Simulation summary

monoclinic NbP2 (space group C2/m, No. 12) by r²SCAN → mean vibrational frequency 278 1/cm, Debye temp. (from avg. phonon frequency) 533 K, widest phononic band gap 25 1/cm, zero-point energy (ZPE) 51.7 meV atom⁻¹, specific heat c_v at 298 K 0.413 kJ/(kg K)
F-43m GaAs(110) on F-43m GaP(110) by r2SCAN+rVV10 with HSE06 band edges → VBO (GaAs − GaP) 0.60 eV, CBO (GaAs − GaP) -0.30 eV